Calculated properties

crystal & space group & functional & result \\
\hline
Co1 Y5 & C2/m, monoclinic & r²SCAN & maximum sphere-projected spin moment 1.58 μB \\
C3 Fe2 O9 & R3, rhombohedral & r2SCAN+U & maximum sphere-projected spin moment 4.01 μB \\
Co1 Y2 Zn1 & P4/mmm, tetragonal & r²SCAN & maximum sphere-projected spin moment 1.52 μB \\
Co1 Hf2 Si2 & C2/m, monoclinic & r²SCAN & maximum sphere-projected spin moment 0.81 μB \\
NpHBr2 & P63/mmc & r2SCAN+rVV10 & maximum sphere-projected spin moment 3.31 μB \\
TiNi4Pt & P6/mmm & r²SCAN & maximum sphere-projected spin moment 0.50 μB \\
Ba1 Cu1 O6 Si2 & I4/mmm, tetragonal & r²SCAN & maximum sphere-projected spin moment 0.67 μB \\
GaTi4S8 & F-43m & r²SCAN & maximum sphere-projected spin moment 0.47 μB; energy change from the most favourable altermagnetic order to the most favourable competing order -41 meV per magnetic atom \\
Fe1 Pd1 Sc4 & C2/c, monoclinic & r²SCAN & maximum sphere-projected spin moment 1.65 μB \\
Cr2 Mn3 O8 & C2/m, monoclinic & r2SCAN+U & maximum sphere-projected spin moment 3.27 μB \\
F6 Hg1 Rb1 Zn1 & C2/m, monoclinic & r²SCAN & maximum sphere-projected spin moment 0.20 μB \\
Br8 Co2 Cs3 Tl1 & P$\bar{3}$m1, trigonal & r2SCAN+U+rVV10 & maximum sphere-projected spin moment 2.57 μB \\
LuCrPoO6 & P-31c & r²SCAN & maximum sphere-projected spin moment 2.09 μB \\
Al11 Mg17 Mn1 & Cm, monoclinic & r²SCAN & maximum sphere-projected spin moment 3.68 μB \\
SrVSi2O6 & C2/c & r2SCAN+U & maximum sphere-projected spin moment 2.26 μB \\
Ba5 Si1 & C2/m, monoclinic & r²SCAN & maximum sphere-projected spin moment 0.13 μB \\